With r2SCAN+SOC, we obtain for orthorhombic RuPt₄NiSi₄ (space group No. 38) a unit cell volume (Z = 2) of 285.1 Å³.
With DFT-PBEsol, we obtain for YBCO (YBa2Cu3O7) a unit cell volume of 170.0 Å³, a number of atoms in the cell of 13 and a volume per atom of 13.08 Å³.
With DFT-PBE, we obtain for SrSi2 (space group R-3m) a unit cell volume (hexagonal axes) of 226.0 Å³ and a number of atoms in the cell of 9.
Calculations on triclinic CuMgFeRuO₆ (space group No. 1) with DFT-r2SCAN yield a unit cell volume of 102.9 Å³, a number of formula units Z of 1 and a volume per atom of 10.29 Å³.
Calculations on Sr2Co2CuO5 (space group Amm2) with DFT-r2SCAN yield a unit cell volume (20 atoms) of 263.7 Å³.
With DFT-r2SCAN, we obtain for orthorhombic LiBe₄BN₄ (space group No. 59) a unit cell volume of 134.2 Å³ and a number of formula units Z of 2.
Calculations on GaSn2Ge (space group I-42d) with DFT-r2SCAN yield a unit cell volume of 463.8 Å³, a number of formula units Z of 4 and a volume per atom of 28.99 Å³.
With DFT-r2SCAN, we obtain for AgBGeO4 (space group I-4) a unit cell volume (14 atoms) of 167.6 Å³ and a volume per atom of 11.97 Å³.
Calculations on PtI3 (space group P321) with DFT-PBEsol yield a unit cell volume of 396.1 Å³ and a number of atoms in the cell of 12.
Calculations on orthorhombic LaRhGa₄ (space group No. 63) with DFT-r2SCAN yield a unit cell volume (Z = 4) of 457.7 Å³.
With PET-OMat-S (machine-learned potential), we obtain for hexagonal MoN (space group No. 194) a unit cell volume (Z = 4) of 80.72 Å³ and a volume per atom of 10.09 Å³.
With r2SCAN+SOC, we obtain for hexagonal ScHf₃Zr₂ (space group No. 189) a unit cell volume (6 atoms) of 137.2 Å³ and a volume per atom of 22.86 Å³.
With MACE-MPA-0 (machine-learned potential), we obtain for triclinic Co₂FeNi₆ (space group No. 2) a unit cell volume of 99.54 Å³ and a number of atoms in the cell of 9.
Calculations on trigonal HfZrSe₂Te₂ (space group No. 164) with r2SCAN+D3(BJ) yield a unit cell volume (12 atoms) of 337.1 Å³.
With r2SCAN+rVV10, we obtain for trigonal RuIr₂Si₂ (space group No. 164) a unit cell volume of 69.86 Å³, a number of atoms in the cell of 5 and a volume per atom of 13.97 Å³.
With DFT (LDA), we obtain for tetragonal TiWCoAl₅ (space group No. 123) a unit cell volume (Z = 1) of 111.9 Å³.
Calculations on GdBiFe2O6 (space group R3) with DFT-r2SCAN yield a unit cell volume (hexagonal axes, 30 atoms) of 360.6 Å³.
With DFT-r2SCAN, we obtain for orthorhombic MgTa₂O₅ (space group No. 63) a unit cell volume (Z = 4) of 400.3 Å³.
With PET-OMat-S+D3(BJ) (machine-learned potential), we obtain for orthorhombic ScSbSe₃ (space group No. 62) a unit cell volume of 465.6 Å³ and a number of atoms in the cell of 20.
With DFT-r2SCAN, we obtain for Ca3LaSi4 (space group Pmm2) a unit cell volume (8 atoms) of 193.5 Å³ and a volume per atom of 24.19 Å³.
Calculations on rhombohedral ScPd₃Au₃ (space group No. 148) with DFT-r2SCAN yield a unit cell volume (hexagonal axes, Z = 6) of 697.2 Å³.
Calculations on tetragonal PdGa₂ (space group No. 140) with DFT-PBEsol yield a unit cell volume (Z = 4) of 193.1 Å³ and a volume per atom of 16.09 Å³.
Calculations on monoclinic VRu₂B (space group No. 11) with DFT-r2SCAN yield a unit cell volume (8 atoms) of 91.68 Å³ and a volume per atom of 11.46 Å³.
With r2SCAN+rVV10, we obtain for rhombohedral Hg₂AuSbF₆ (space group No. 146) a unit cell volume (hexagonal axes) of 457.2 Å³, a number of formula units Z of 3 and a volume per atom of 15.24 Å³.
Calculations on SnWS4 (space group P-4m2) with PET-OMat-S (machine-learned potential) yield a unit cell volume of 511.9 Å³ and a number of formula units Z of 4.
With DFT-r2SCAN, we obtain for tetragonal LiY₂Au₆ (space group No. 139) a unit cell volume of 354.6 Å³ and a number of atoms in the cell of 18.
With DFT-r2SCAN, we obtain for monoclinic Co4Al13 (space group C2/m) a unit cell volume (Z = 6) of 1430 Å³.
Calculations on monoclinic Ti₂ZnAl₂Ga (space group No. 10) with PET-OMAD-S (machine-learned potential) yield a unit cell volume of 90.97 Å³ and a number of formula units Z of 1.
Calculations on C5H5FIN (space group P21/m) with r2SCAN+D3(BJ) yield a unit cell volume of 352.9 Å³ and a number of atoms in the cell of 26.
Calculations on tetragonal Zr₈N₅ (space group No. 115) with r2SCAN+rVV10 yield a unit cell volume of 193.3 Å³, a number of formula units Z of 1 and a volume per atom of 14.87 Å³.
Calculations on monoclinic IrSiTe (space group No. 14) with r2SCAN+rVV10 yield a unit cell volume of 231.1 Å³, a number of formula units Z of 4 and a volume per atom of 19.26 Å³.
Calculations on orthorhombic Pd₈Sn₂Bi (space group No. 71) with DFT-r2SCAN yield a unit cell volume (22 atoms) of 379.7 Å³.